Computed values

| crystal | symmetry | case | theory | surface energy per unit area [J m⁻²] |
|---|---|---|---|---|
| Al4 Ga2 O9 | P-3c1 | (10-11) surface, 3 O termination above GaAl2 | r2SCAN meta-GGA | 2.12 |